Simulation summary

Calculations on Mg2STe (P-4m2) with DFT (PBEsol) yield a cell volume of 109.8 Å³, a number of formula units Z of 1 and a volume per atom of 27.45 Å³.
With GFN1-xTB (tight binding), we obtain for SiC (silicon carbide) (R-3m) a cell volume V (hexagonal axes) of 139.9 Å³ and a number of atoms in the cell of 12.